compound & symmetry & functional & result \\
\hline
Pd2PtCd2In & Pmc21 & r2SCAN & unit cell volume (12 atoms) 205.9 Å³ \\
In5AlAs4P2 & Pmm2 & r2SCAN & cell volume (Z = 1) 318.0 Å³; volume per atom 26.50 Å³ \\
Ru$_3$ZrC & Pm$\bar{3}$m & r2SCAN & conventional cell volume 67.55 Å³; number of formula units Z 1 \\
wurtzite mercury telluride & P6$_3$mc & HSE12 & cell volume 140.0 Å³; number of atoms in the cell 4 \\
ScLuRb$_2$S$_4$ & P$\bar{3}$m1 & optB88-vdW & volume of the conventional unit cell 202.2 Å³; number of atoms in the cell 8; volume per atom 25.28 Å³ \\
CuRhS2 & R-3m & optB88-vdW & unit cell volume (hexagonal axes, Z = 3) 223.6 Å³; volume per atom 18.63 Å³ \\
ScCd$_2$N & R$\bar{3}$m & PET-MAD-S 1.6 (machine-learned potential) & unit cell volume (hexagonal axes, Z = 3) 218.1 Å³ \\
lithium niobate & P4mm & PBE & unit-cell volume (Z = 1) 64.37 Å³; volume per atom 12.87 Å³ \\
Be$_2$Co$_3$Si & P$\bar{3}$m1 & r2SCAN & volume of the unit cell (12 atoms) 109.0 Å³ \\
zinc-blende GaN & F-43m & PBEsol & volume of the unit cell (8 atoms) 91.11 Å³ \\
Ga$_4$InP$_5$ & I$\bar{4}$ & GFN1-xTB (tight binding) & unit cell volume 459.0 Å³; number of formula units Z 2 \\
GaInAs$_2$ & Cm & MACE-MPA-0 (machine-learned potential) & unit cell volume 643.2 Å³; number of formula units Z 6 \\
Mo$_2$TiS$_4$Se$_2$ & P$\bar{3}$m1 & r2SCAN+rVV10 & cell volume (9 atoms) 172.4 Å³; volume per atom 19.15 Å³ \\
silica & P6$_3$22 & non-SCC DFTB (tight binding) & conventional cell volume 176.8 Å³; number of atoms in the cell 12 \\
BaPbSb & R-3m & r2SCAN+rVV10 & cell volume (hexagonal axes, 18 atoms) 769.0 Å³; volume per atom 42.72 Å³ \\
lithium gallium selenide & Ibam & PBE & unit cell volume 421.0 Å³; number of formula units Z 4; volume per atom 26.31 Å³ \\